[r²SCAN] MgWSiN4 (space group No. 82): ρ = 5.18 g/cm^3, decomposition energy (negative if stable) = 180 meV per atom, crystal binding energy relative to isolated atoms = 5.65 eV atom⁻¹
[r²SCAN] Ti4InGe7 (space group No. 119): per-atom electron population of the occupied Ti(3d) states = 3.0, occupied Ti 3d band centre relative to EF = -1.94 eV, per-atom electron population of the occupied In(5s) states = 1.0, occupied In 5s band centre relative to EF = -6.45 eV, per-atom electron population of the occupied In(5p) states = 2.1, occupied In 5p band centre relative to EF = -4.87 eV
[rSCAN] ZrAuIn (space group Cmcm) (remark: doubtful: it includes the strain energy of another functional's geometry): E − E(F-43m) = 105.7 meV per atom
[r2SCAN + spin-orbit coupling] C10H18O4Pb (space group P-1), holes: largest ratio of power factor to scattering time at room temperature = 7.7 ×10¹⁰ W/(m K² s), largest ratio of power factor to scattering time at 600 K = 10 ×10¹⁰ W/(m K² s), largest ratio of power factor to scattering time at 900 K = 9.7 ×10¹⁰ W/(m K² s)
[r²SCAN] MnZn13 (space group C2/m): formation energy = 0.04 eV atom⁻¹
[r²SCAN] RhPt4Cu7 (space group P-3m1): P(EF) = -19 %
[r²SCAN] MgSc2GeO6 (space group P-3m1), -0.8% biaxial strain in the (0001) plane: lowest Γ-point phonon frequency excluding acoustic modes (imaginary reported as negative) = 37.05 cm-1
[r2SCAN + spin-orbit coupling] NaPTeO5 (space group No. 2), conduction electrons: thermopower at 600 K for a doping level of 1e+18 cm⁻³ = -691 uV/K, thermopower at 600 K for a doping level of 1e+19 cm⁻³ = -493 uV/K, thermopower at 600 K for a doping level of 1e+20 cm⁻³ = -297 uV/K, thermopower at 600 K for a doping level of 1e+21 cm⁻³ = -115 uV/K
[r2SCAN+rVV10] BaSn2S4 (space group No. 62) (remark: has imaginary modes; without LO-TO splitting): top zone-centre optical mode = 364 cm-1
[GFN1-xTB (tight binding)] InGa5As6 (space group P31m), +1.5% uniaxial strain along [11-20]: lowest Γ-point phonon frequency excluding acoustic modes (imaginary reported as negative) = 40.79 cm-1
[r²SCAN] Pd2Sb (space group No. 36): ρ = 10.53 g/cm^3, decomposition energy (negative if stable) = -2 meV per atom, crystal binding energy relative to isolated atoms = 4.03 eV atom⁻¹, density of states at the Fermi level = 0.24 per eV per atom [lab value: density 10.694 g/cm³ (naldrettite, calculated from X-ray cell)]
[HSE06] YUCl6 (space group No. 148): calculated minimum direct band gap = 3.00 eV
[r2SCAN+rVV10 with HSE06 band edges] MgZn2Te3 (space group No. 9), point defect Zn_Te, lattice site 4a (0.37 0.24 0.63), growth environment most favourable for its incorporation: formation energy at the VBM for charge state -4 = 12.26 eV
[r²SCAN] ScMgAu4Al2 (space group R-3m): mean atoms-in-molecules (AIM) charge on Sc = 1.65 e, mean atoms-in-molecules (AIM) charge on Mg = 1.65 e, mean atoms-in-molecules (AIM) charge on Au = -1.58 e, mean atoms-in-molecules (AIM) charge on Al = 1.51 e
[PBEsol] Hf3TaP (space group Pm-3m): near-Fermi-level density of states (DOS, window half-width ≈ 0.2 eV) = 0.698 states/eV per atom, shear modulus (VRH average) = 69.16 GPa, VRH-averaged elastic modulus E = 177.6 GPa, C11 = 307.5 GPa, C12 = 52.08 GPa, C44 = 44.70 GPa
[r²SCAN] ordered CaZn2Ge0.5Si1.5 (space group No. 115): perceptual lightness L* = 75, a* value = 1, b* = -7, CIELAB chroma = 7
[r²SCAN] ZrS (space group No. 129): mean atoms-in-molecules (AIM) charge on Zr = 1.48 e, mean atoms-in-molecules (AIM) charge on S = -1.48 e
[r²SCAN] TaRe (space group Pm-3m): volume per atom = 16.2 Å^3/atom
[HSE06 + spin-orbit coupling] NbNiTe5 (space group No. 63), holes: largest ratio of power factor to scattering time at room temperature = 0.018 ×10¹⁰ W/(m K² s), largest ratio of power factor to scattering time at 600 K = 0.032 ×10¹⁰ W/(m K² s), largest ratio of power factor to scattering time at 900 K = 0.0028 ×10¹⁰ W/(m K² s)
[r²SCAN] IrAs3 (space group No. 204): √⟨u²⟩ per Cartesian component for Ir at 0 K = 0.025 Å, √⟨u²⟩ per Cartesian component for As at 0 K = 0.035 Å
[HSE06] AgPtAsS2 (space group Cmc21), temperature: 300: BTE-calculated κ_latt in the direction of easiest heat flow at room temperature (DFT-HSE06) = 3.11 W/(m K), directionally averaged lattice thermal conductivity κL of the isotopically pure crystal at room temperature from the HSE06 phonon BTE = 2.06 W/(m K), Γ_4ph/Γ_total of heat-carrying modes (300 K, BTE, HSE06) = 28.2 %, mean free path above which phonons carry half of the heat at room temperature (Boltzmann transport, HSE06) = 12.6 nm, lattice contribution to the a-axis thermal conductivity at room temperature (HSE06 + BTE) = 3.11 W/(m K), b-axis lattice thermal conductivity at room temperature (HSE06, phonon BTE) = 0.75 W/(m K)
[r²SCAN] Y2AlSi2 (space group No. 127): free-carrier plasma energy without interband screening = 3.41 eV, minimum principal-axis bare plasma energy ħω_p,min = 3.24 eV, energy of the lowest plasmon mode = 15.42 eV, solar absorptance of an opaque sample = 47 %, visible transmittance T_vis at a film thickness of 10 nm = 19 %, spectral width of the hyperbolic regime = 0.00 eV
[r²SCAN] Sr4Ir0.25Rh0.75O6 (space group No. 167), random substitutional alloy: formation energy = -2.51 eV atom⁻¹
[r²SCAN] VSnSb (space group No. 70): Vzz at the Sb nucleus = -15.2 ×10²¹ V/m², Sb quadrupolar asymmetry parameter ηQ = 0.63, unsigned quadrupole coupling constant (QCC) of Sb = 199 MHz, highest NQR transition frequency for Sb = 56.0 MHz